{"formula": "rhombohedral LaFeO3", "xc": "HSE06 hybrid DFT", "remark": "other calculations of this phase find no net moment", "total magnetic moment [μB/formula unit]": 5.0}
{"formula": "BaVF6", "sg": "R-3m, rhombohedral", "xc": "HSE06 hybrid DFT", "remark": "another spin order may be lower", "total magnetic moment [μB/formula unit]": 1.00}
{"formula": "BaMgHgP2", "sg": "P3m1, trigonal", "xc": "r2SCAN+rVV10", "total magnetic moment [μB/formula unit]": 0.00}
{"formula": "EuAl2Br8", "sg": "P2/c, monoclinic", "xc": "r2SCAN+rVV10", "total magnetic moment [μB/formula unit]": 7.00}
{"formula": "YN", "sg": "P63/mmc, hexagonal", "xc": "HSE06 hybrid DFT", "total magnetic moment [μB/formula unit]": 0.00}
{"formula": "NbCu7", "sg": "Fm-3m, cubic", "xc": "DFT (PBEsol)", "total magnetic moment [μB/formula unit]": 1.58}
{"formula": "Ca4VO5", "sg": "C2/m, monoclinic", "xc": "r2SCAN meta-GGA", "total magnetic moment [μB/formula unit]": 0.00}
{"formula": "KVO3", "sg": "Pbcm, orthorhombic", "xc": "r2SCAN+rVV10", "total magnetic moment [μB/formula unit]": 0.00}
{"formula": "LiNi2Si2", "sg": "Pbcm, orthorhombic", "xc": "r2SCAN meta-GGA", "total magnetic moment [μB/formula unit]": 0.00}
{"formula": "ScZnSi", "sg": "P63/mmc, hexagonal", "xc": "DFT (PBE)", "total magnetic moment [μB/formula unit]": 0.00}
{"formula": "AgCl2", "sg": "P-1", "xc": "r2SCAN+rVV10", "total magnetic moment [μB/formula unit]": 0.00}
{"formula": "BaTm2S4", "sg": "Pnma", "xc": "r2SCAN meta-GGA", "remark": "4f moments left out", "total magnetic moment [μB/formula unit]": 0.00}
{"formula": "CdIn4Sb4S", "sg": "I-4, tetragonal", "xc": "r2SCAN+rVV10", "total magnetic moment [μB/formula unit]": 0.00}
{"formula": "Gd3Au5O12", "sg": "C2/c", "xc": "r2SCAN meta-GGA", "remark": "the magnetic order is undecided", "total magnetic moment [μB/formula unit]": 0.00}
{"formula": "FeRuP4", "sg": "P2/m", "xc": "r2SCAN meta-GGA", "total magnetic moment [μB/formula unit]": 0.00}
{"formula": "SrY2Te4", "sg": "C2/m, monoclinic", "xc": "r2SCAN+rVV10", "total magnetic moment [μB/formula unit]": 0.00}